Simulation summary

WMnFe4 intermetallic (F-43m)
functional: DFT (r2SCAN)
unscreened free-electron (Drude) plasma energy: 3.78 eV
energy of the lowest-lying plasmon: 9.53 eV
solar absorptance at zero transmittance: 40 %
T_lum (film thickness 10 nm): 14 %
average interband ε₂ between 800 and 2500 nm: 40

ScZn2 intermetallic (P-62m)
functional: DFT-LDA
remark: doubtful: it includes the strain energy of another functional's geometry
E_f: -0.37 eV atom⁻¹

Sc2AgMg intermetallic (Cmcm)
functional: MS2
remark: doubtful: it includes the strain energy of another functional's geometry
E_f: -0.17 eV atom⁻¹

ordered Ba0.5Sr0.5O (R-3m)
functional: hybrid DFT (HSE06)
calculated direct band gap: 3.98 eV